Computed values

monoclinic Na4P4O12·4H2O | r2SCAN meta-GGA | energy above hull (E_hull) 32 meV/atom | cohesive energy of the solid 4.45 eV atom⁻¹ | theoretical density 2.19 g/cm3 [experiment: density = 2.36 g/cm³]
ThIBr3 (space group C2/m) | r2SCAN+rVV10 | energy above hull (E_hull) 41 meV/atom | cohesive energy of the solid 4.24 eV atom⁻¹ | theoretical density 5.17 g/cm3 | formation energy per atom including spin-orbit coupling -1.786 eV atom⁻¹